DFT results

With PET-OMat-S (machine-learned potential), we obtain for SrMgAu2 (P4/mmm) a volume of the unit cell of 93.12 Å³ and a number of formula units Z of 1.
Calculations on CoPd₃Cu₂Sn₆ (P3̄m1, #164) with DFT-LDA yield a volume of the unit cell of 218.6 Å³, a number of atoms in the cell of 12 and a volume per atom of 18.21 Å³.
Calculations on Mg₄CdO₅ (Immm, #71) with PBE+D3 yield a volume of the unit cell of 205.1 Å³ and a number of formula units Z of 2.
Calculations on Ag₃RhHfO₅ (P1̄, #2) with r2SCAN meta-GGA yield a volume of the unit cell of 1123 Å³, a number of atoms in the cell of 80 and a volume per atom of 14.04 Å³.
Calculations on Ba₃AlO (Pm3̄m, #221) with PBEsol+D3(BJ) yield a volume of the unit cell (Z = 1) of 149.3 Å³.
With GFN1-xTB (tight binding), we obtain for Ge3Sn (P-6m2) a volume of the unit cell of 210.8 Å³ and a number of atoms in the cell of 8.
With r²SCAN+rVV10, we obtain for La₄N₂Te₂S (C2/m, #12) a volume of the unit cell of 475.9 Å³, a number of atoms in the cell of 18 and a volume per atom of 26.44 Å³.
With PET-MAD-S 1.6+D3(BJ) (machine-learned potential), we obtain for In₃Al₅Sb₇As (R3m, #160) a volume of the unit cell (hexagonal axes) of 1444 Å³ and a number of atoms in the cell of 48.
With HSE06 hybrid DFT, we obtain for TiNi7 (P-6m2) (remark: doubtful) a volume of the unit cell of 91.02 Å³ and a number of atoms in the cell of 8.
With GGA-PBE, we obtain for InGaS3 (R3c) a volume of the unit cell (hexagonal axes) of 623.9 Å³ and a number of atoms in the cell of 30.
With MACE-MPA-0 (machine-learned potential), we obtain for NaAgN₂O₆ (R3̄, #148) a volume of the unit cell (hexagonal axes, 30 atoms) of 411.0 Å³.
Calculations on TiVPd₈ (P4/m, #83) with r2SCAN meta-GGA yield a volume of the unit cell (Z = 1) of 148.0 Å³.